First-principles data

sodium cobalt phosphate (NaCoPO4) in P21, No. 4 was studied in DFT-PBE, where its magnetic moment equals 0.0 μB per atom. Within DFT-r2SCAN, MnPtAs in Pmmn is found to have a magnetic moment of 1.4 μB per atom.